First-principles data

[hybrid DFT (HSE06)] BiTcNbLi (space group #216): volume of the conventional unit cell (16 atoms) = 262.9 Å³
[TM] PdRbKO2 (space group #12): volume of the conventional unit cell = 337.7 Å³, number of atoms in the cell = 20, volume per atom = 16.88 Å³